Simulation summary

| crystal | space group | case | method | remark | electronic heat capacity coefficient γ [mJ/(mol K²)] |
|---|---|---|---|---|---|
| Hf4NbN4 | I4/m | - | PBEsol+DMFT | - | 7.155 |
| tetragonal Al<sub>2</sub>Ir<sub>3</sub>Nb | P4/mmm | - | PBEsol+DMFT | - | 4.332 |
| tetragonal CoRuSi | P4/nmm | biaxially strained by -1.5% in the (001) plane | PBEsol+DMFT | - | 15.402 |
| cubic Cr<sub>2</sub>WTa | Fm-3m | (110) surface, 4.3 Å thick film | PBEsol+DMFT | - | 15.980 |
| monoclinic ordered NbMo<sub>2.5</sub>W<sub>2.5</sub> | P2/m | 1/1 SL | PBEsol+DMFT | - | 7.422 |
| cubic Mn<sub>2</sub>NbHf | Fm-3m | (110) surface, 4.3 Å thick film | PBEsol+DMFT | - | 48.24 |
| tetragonal Pt<sub>2</sub>FeV | P4/mmm | - | PBEsol+DMFT | - | 19.364 |
| Al<sub>8</sub>Rh<sub>2</sub>Fe | - | (001)-oriented film, slab thickness of about 11 Å, surface indexed in the ordered cell | PBEsol+DMFT | not the ground state | 18.78 |